Calculated properties

L21 ScNi2Al by PBEsol+DMFT => electronic heat capacity coefficient γ 6.396 mJ/(mol K²)
YNi3Si2 (P6/mmm) by PBEsol+DMFT => electronic heat capacity coefficient γ 11.250 mJ/(mol K²)
(1 1 0) Cr2CoGe surface (F-43m), 4.0 Å thick film by PBEsol+DMFT => electronic heat capacity coefficient γ 33.852 mJ/(mol K²)
ZrTiZn4 (F-43m), +0.75% biaxial strain in the (001) plane by PBEsol+DMFT => electronic heat capacity coefficient γ 38.034 mJ/(mol K²)
CrB-type NbB (Cmcm), -1% uniaxial strain parallel to [100] by PBEsol+DMFT => electronic heat capacity coefficient γ 1.296 mJ/(mol K²); vs experiment: unstrained NbB (Cmcm): Sommerfeld coefficient = 1.55 mJ/(mol K²)
Sc4TiN4 (I4/m) by PBEsol+DMFT => electronic heat capacity coefficient γ 8.055 mJ/(mol K²)
AlCoRhNi (Pmmm) by PBEsol+DMFT => electronic heat capacity coefficient γ 32.692 mJ/(mol K²)
NbCrN (P4/nmm), uniaxial strain ∥ [110]: +1%, transverse dimensions constant by PBEsol+DMFT => electronic heat capacity coefficient γ 3.204 mJ/(mol K²)
La3Ni2N3P2 (I4/mmm) by PBEsol+DMFT => electronic heat capacity coefficient γ 5.32 mJ/(mol K²)
CdNbAu2 (P4/mmm) by PBEsol+DMFT => electronic heat capacity coefficient γ 6.720 mJ/(mol K²)
ScPdP (P-62m) by PBEsol+DMFT => electronic heat capacity coefficient γ 0.885 mJ/(mol K²)
(1 0 0) NiZrGeAs surface (P4/nmm), 3.7 Å thick film by PBEsol+DMFT => electronic heat capacity coefficient γ 6.532 mJ/(mol K²)
ordered Be2Zr0.5Ti0.5 (Immm), -1% equibiaxial strain in (001) by PBEsol+DMFT => electronic heat capacity coefficient γ 3.894 mJ/(mol K²)
ScZrRuIn (P4mm) by PBEsol+DMFT => electronic heat capacity coefficient γ 0.996 mJ/(mol K²)
Ti5Cu6Al (Immm), +0.8% biaxial strain in the (010) plane by PBEsol+DMFT => electronic heat capacity coefficient γ 72.34 mJ/(mol K²)
(1 1 0) ZrTi2Fe3 surface (P4/mmm), 6.3 Å thick film by PBEsol+DMFT => electronic heat capacity coefficient γ 26.976 mJ/(mol K²)
SrCo3 (R-3m) by PBEsol+DMFT => electronic heat capacity coefficient γ 95.28 mJ/(mol K²)
Nb2Si2CGe3 (Cmm2) by PBEsol+DMFT => electronic heat capacity coefficient γ 12.496 mJ/(mol K²)
VNi (P4/mmm), -0.5% uniaxial strain parallel to [001] by PBEsol+DMFT => electronic heat capacity coefficient γ 6.466 mJ/(mol K²)
Ta4FeP (P4/mcc), -2.4% biaxial strain in the (001) plane by PBEsol+DMFT => electronic heat capacity coefficient γ 14.706 mJ/(mol K²)
(1 1 0) PdAu2Sn2Sb2 surface (C2/m), 3.9 Å thick film by PBEsol+DMFT => electronic heat capacity coefficient γ 2.863 mJ/(mol K²)
CaV2Ga4 (I4/mmm) by PBEsol+DMFT => electronic heat capacity coefficient γ 22.365 mJ/(mol K²)
CoNiV2Sb4 (P-3m1), +1.5% equibiaxial strain in (0001) by PBEsol+DMFT => electronic heat capacity coefficient γ 25.928 mJ/(mol K²)
V5Si (Cmmm), pressurized to 3 GPa by PBEsol+DMFT => electronic heat capacity coefficient γ 17.490 mJ/(mol K²)